According to G₀W₀@r²SCAN (with r²SCAN's spin-orbit coupling added), NaSr4B3N6 (Im-3m) has a computed G₀W₀+SOC gap difference E$_g$(direct) − E$_g$(fundamental) of 0.85 eV.